Simulation summary

Compound & Symmetry & Case & Theory & Remark & Formation energy [eV per atom] & measured \\
\hline
NaGe₆ & Cmcm, #63 & - & AM05 & doubtful: it includes the strain energy of another functional's geometry & 0.00 & - \\
Mg₃Be₄ON₄ & R3̄m, #166 & - & r2SCAN meta-GGA & - & -1.50 & - \\
MnRhCoAl & P-43m & - & DFT (PBEsol) & - & -0.41 & - \\
AgPdSn2 & P4/mmm & - & r2SCAN meta-GGA & - & -0.07 & - \\
BaFe₂O₄ (barium monoferrite) & Cc, #9 & - & r2SCAN+U & - & -2.03 & - \\
Y2NpO6 & Immm & - & r2SCAN+U & - & -3.54 & - \\
monoclinic chromium trichloride & - & - & RPBE & - & -1.14 & formation enthalpy -570.3 kJ/mol (monoclinic, 298 K) \\
LaIr5P2 & Immm & - & r2SCAN meta-GGA & - & -0.73 & - \\
KSnAs & P6₃mc, #186 & - & r2SCAN+rVV10 & - & -0.50 & - \\
ScTiCu₄Ga₂ & P4/mmm, #123 & - & r2SCAN meta-GGA & - & -0.34 & - \\
MgZr₃Ti₂ & P4/mmm, #123 & - & r2SCAN meta-GGA & - & 0.04 & - \\
NaCuGaBO4 & I-4 & - & PBEsol+D3(BJ) & doubtful: it includes the strain energy of another functional's geometry & -1.71 & - \\
Na₃PdH₅ & P4/mbm, #127 & - & r2SCAN+rVV10 & - & -0.29 & - \\
Sr₅Al₆ & P6̄m2, #187 & - & r2SCAN meta-GGA & - & -0.26 & - \\
Sn₀.₉₅₂Pt₀.₀₄₈Se₂ & P3̄m1, #164 & random solid solution & r2SCAN+rVV10 & - & -0.45 & - \\
PtTe & R3̄m, #166 & - & optB88-vdW & - & -0.32 & - \\